We ran r²SCAN+rVV10 on P₃STe₄Y₈ [R3̄m, No. 166] and found that its unscreened Drude plasma energy is 3.30 eV, its minimum unscreened plasma energy over polarizations is 2.21 eV, its lowest plasmon energy is 1.60 eV, its width of the transparency window above the plasmon is 0.00 eV, its solar absorptivity of the opaque material is 59 % and its luminous transmittance T_lum for a 10 nm thin film is 52 %.

We ran r²SCAN on Mg4GaSn3 [Pmm2] and found that its unscreened Drude plasma energy is 4.96 eV, its minimum unscreened plasma energy over polarizations is 4.58 eV, its lowest plasmon energy is 13.03 eV, its solar absorptivity of the opaque material is 38 %, its luminous transmittance T_lum for a 10 nm thin film is 11 % and its hyperbolic bandwidth is 0.00 eV.